First-principles data

## VPtSe2Te2 (space group Cm, No. 8), ferromagnetic alignment
DFT-LDA results
maximum site-projected spin moment: 0.614 Bohr magnetons
average DOS within approximately ±0.4 eV of the Fermi level: 0.578 states/eV per atom
near-EF spin polarization: 39.09 %

## BaAsSe3 (space group P21/c, No. 14)
r2SCAN+rVV10 results
E_hull: 11 meV/atom
cohesive energy per atom: 3.77 eV/atom
theoretical density: 4.96 g/cm³

## V3S4 (space group C2/m)
r2SCAN meta-GGA results
remark: not the ground state
average DOS within approximately ±0.2 eV of the Fermi level: 0.257 states/eV per atom
near-EF spin polarization: 28.64 %
maximum site-projected spin moment: 1.879 Bohr magnetons

## CsInBiH (space group P3m1, No. 156)
r2SCAN+rVV10 results
energy separation between the two highest valence bands: 0.00 eV

## Pt3Sb (space group I4/mmm, No. 139)
r2SCAN meta-GGA results
shortest Pt–Pt distance: 2.78 Å
Pt–Sb nearest-neighbor distance: 2.79 Å

## ScCoRh2B (space group P4/mmm, No. 123)
r2SCAN meta-GGA results
abs(CQ) for Co: 75.9 MHz
highest Co NQR frequency: 16.3 MHz
Vzz(Rh): -5.67 ×10²¹ V/m²
ηQ(Rh): 0.05
Vzz(B): -0.06 ×10²¹ V/m²
ηQ(B): 0.00

## Ba3SrGe2 (space group P21/m), (101) surface
r2SCAN meta-GGA results
remark: perhaps lowered by a distortion
surface energy: 0.5 J m-2

## TeO2(101)/TbPO4(110) heterojunction
r2SCAN+rVV10 with HSE06 band edges results
remark: 4f levels left out
valence-band offset (TeO2 minus TbPO4): 1.19 eV
conduction-band offset (TeO2 minus TbPO4): -2.59 eV